First-principles data

tetragonal Na4TiS4 (I-42m) by r2SCAN+rVV10 => total magnetic moment 0.00 μB per formula unit
rhombohedral Pb4HfTi3O12 (R3m) by hybrid DFT (HSE06) => magnetic moment 0.00 μB per formula unit
tetragonal ScTi2Zn2 (I4/mmm) by DFT (PBE) => magnetic moment per formula unit 0.00 μB
hexagonal Mn4SnC2As (P-6m2) by HSEsol (remark: not the ground state) => net moment per formula unit 12.95 μB
trigonal MgZrTeO6 (P321) by DFT (r2SCAN) => total magnetic moment 0.00 μB/formula unit
trigonal Ti6ON (P-31c) by DFT (r2SCAN) => net magnetic moment 0.00 μB/formula unit
monoclinic LaTiSi2O7 (C2) by r2SCAN+U => net magnetic moment 1.00 μB per formula unit
tetragonal Sc4Mn4Si7 (I4/mmm) by DFT (r2SCAN) => magnetic moment per formula unit 0.00 μB
hexagonal CsHf3Te3 (P6_3/m) by r2SCAN+rVV10 => total spin moment 0.00 μB/formula unit
trigonal CdSb4Te7 (P-3m1) by HSE06+D3 => magnetic moment per formula unit 0.00 μB
hexagonal MnZn3 (P-6m2) by DFT-LDA (remark: not the ground state) => total magnetic moment per formula unit 1.24 μB
TlBF4 (C2/c) by r2SCAN+rVV10 => magnetic moment per formula unit 0.00 μB